Task: estimate the r2SCAN shifted to the HSE06 gap result for K₂WO₂F₄ (C2/m).
Answer: zero-frequency electronic refractive index 1.69, high-frequency dielectric constant ε∞ 2.86, optical constant n at 589 nm 1.72, double refraction at long wavelengths 0.351, optical birefringence at 589 nm 0.389 and Abbe's number 33

Task: estimate the r2SCAN shifted to the HSE06 gap result for AuSiP (R3m).
Answer: zero-frequency electronic refractive index 3.40, high-frequency dielectric constant ε∞ 11.5, optical constant n at 589 nm 3.93, double refraction at long wavelengths 0.120, optical birefringence at 589 nm 0.038 and direct absorption edge (α = 1 μm⁻¹) 1.64 eV

Task: estimate the r2SCAN+rVV10 shifted to the HSE06 gap result for SbBO₃ (Cc).
Answer: zero-frequency electronic refractive index 1.89, high-frequency dielectric constant ε∞ 3.58, optical constant n at 589 nm 1.94, double refraction at long wavelengths 0.117, optical birefringence at 589 nm 0.131 and Abbe's number 30

Q: What does r2SCAN+rVV10 shifted to the HSE06 gap give for C₁₈H₂₂N₂O₆ (C2)?
A: The zero-frequency electronic refractive index is 1.74, the high-frequency dielectric constant ε∞ is 3.04, the optical constant n at 589 nm is 1.87, the double refraction at long wavelengths is 0.447, the optical birefringence at 589 nm is 0.716 and the direct absorption edge (α = 1 μm⁻¹) is 2.53 eV.

Task: estimate the r2SCAN+U shifted to the HSE06 gap result for Cu₃MnV₄O₁₄ (P1).
Answer: zero-frequency electronic refractive index 2.20, high-frequency dielectric constant ε∞ 4.82, optical constant n at 589 nm 3.01, double refraction at long wavelengths 0.316, optical birefringence at 589 nm 1.590 and direct absorption edge (α = 1 μm⁻¹) 2.11 eV

Q: What does r2SCAN shifted to the HSE06 gap give for Ba₂AlAmO₅ (P2₁)?
A: The zero-frequency electronic refractive index is 2.01, the high-frequency dielectric constant ε∞ is 4.05, the optical constant n at 589 nm is 2.19, the double refraction at long wavelengths is 0.245, the optical birefringence at 589 nm is 0.447 and the direct absorption edge (α = 1 μm⁻¹) is 2.72 eV.

Q: What does r2SCAN+rVV10 shifted to the HSE06 gap give for Al₂SbTe₄ (P4/nnc)?
A: The zero-frequency electronic refractive index is 3.22, the high-frequency dielectric constant ε∞ is 10.4, the optical constant n at 589 nm is 4.28, the double refraction at long wavelengths is 0.427, the optical birefringence at 589 nm is 1.265 and the direct absorption edge (α = 1 μm⁻¹) is 2.13 eV.

Task: estimate the r2SCAN shifted to the HSE06 gap result for Bi₂ScRhO₆ (P2₁/c).
Answer: zero-frequency electronic refractive index 2.52, high-frequency dielectric constant ε∞ 6.34, optical constant n at 589 nm 2.64, double refraction at long wavelengths 0.036, optical birefringence at 589 nm 0.049 and Abbe's number 16

Task: estimate the r2SCAN shifted to the HSE06 gap+SOC result for Ac₃O₄At (P4/mmm).
Answer: zero-frequency electronic refractive index 2.10, high-frequency dielectric constant ε∞ 4.41, optical constant n at 589 nm 2.18, double refraction at long wavelengths 0.079, optical birefringence at 589 nm 0.107 and Abbe's number 19

Q: What does r2SCAN+rVV10 shifted to the HSE06 gap give for Ga₂I₃ (P2₁/c)?
A: The zero-frequency electronic refractive index is 2.36, the high-frequency dielectric constant ε∞ is 5.59, the optical constant n at 589 nm is 2.54, the double refraction at long wavelengths is 0.047, the optical birefringence at 589 nm is 0.069 and the Abbe's number is 9.5.

Task: estimate the r2SCAN+rVV10 shifted to the HSE06 gap result for C₁₁H₁₁ClN₂O (P2₁).
Answer: zero-frequency electronic refractive index 1.83, high-frequency dielectric constant ε∞ 3.34, optical constant n at 589 nm 1.90, double refraction at long wavelengths 0.490, optical birefringence at 589 nm 0.610 and Abbe's number 13

Task: estimate the r2SCAN+rVV10 shifted to the HSE06 gap result for Hg3ZrSe2Br6 (P21/c).
Answer: zero-frequency electronic refractive index 2.35, high-frequency dielectric constant ε∞ 5.52, optical constant n at 589 nm 2.51, double refraction at long wavelengths 0.112, optical birefringence at 589 nm 0.136 and Abbe's number 10

Q: What does r2SCAN shifted to the HSE06 gap give for huntite-type neodymium aluminum borate?
A: The zero-frequency electronic refractive index is 1.73, the high-frequency dielectric constant ε∞ is 2.99, the optical constant n at 589 nm is 1.74, the double refraction at long wavelengths is 0.058, the optical birefringence at 589 nm is 0.060 and the Abbe's number is 76.
Measurements on it find a refractive index of 1.79 (huntite, in the basal plane).

Task: estimate the r2SCAN shifted to the HSE06 gap result for KLiTiS₃ (C2/c).
Answer: zero-frequency electronic refractive index 2.39, high-frequency dielectric constant ε∞ 5.73, optical constant n at 589 nm 2.84, double refraction at long wavelengths 0.249, optical birefringence at 589 nm 0.623 and direct absorption edge (α = 1 μm⁻¹) 2.06 eV

Task: estimate the r2SCAN+rVV10 shifted to the HSE06 gap result for Rb₂CeBr₄F₂ (C2/m).
Answer: zero-frequency electronic refractive index 1.80, high-frequency dielectric constant ε∞ 3.24, optical constant n at 589 nm 1.90, double refraction at long wavelengths 0.185, optical birefringence at 589 nm 0.279 and direct absorption edge (α = 1 μm⁻¹) 2.60 eV

Task: estimate the r2SCAN shifted to the HSE06 gap result for Zn₃Ti₂O₇ (Cmc2₁).
Answer: zero-frequency electronic refractive index 2.25, high-frequency dielectric constant ε∞ 5.05, optical constant n at 589 nm 2.33, double refraction at long wavelengths 0.014, optical birefringence at 589 nm 0.017 and Abbe's number 21